First-principles data

tetragonal CrAgGe2 [P4/mmm]
functional: DFT-r2SCAN
remark: the magnetic order is undecided
maximum local magnetic moment: 2.34 μ_B
saturation magnetic polarisation J_s: 0.10 T
magnitude of the spin polarisation P at the Fermi energy: 17 %
magnetic energy difference ΔE = E_other − E_FM (lowest-energy other order): -22 meV per magnetic atom

orthorhombic TaVGe2 [Cmmm]
functional: DFT-r2SCAN
remark: the magnetic order is undecided
maximum local magnetic moment: 0.52 μ_B
saturation magnetic polarisation J_s: 0.00 T
magnitude of the spin polarisation P at the Fermi energy: 0.00 %
magnetic energy difference ΔE = E_other − E_FM (lowest-energy other order): -4 meV per magnetic atom

VO2(M1) [P21/c]
functional: DFT-r2SCAN
maximum local magnetic moment: 0.86 μ_B
saturation magnetic polarisation J_s: 0.40 T

ScTi3Mn4 [Im-3m]
functional: DFT-r2SCAN
maximum local magnetic moment: 3.25 μ_B
saturation magnetic polarisation J_s: 0.69 T
magnitude of the spin polarisation P at the Fermi energy: 65 %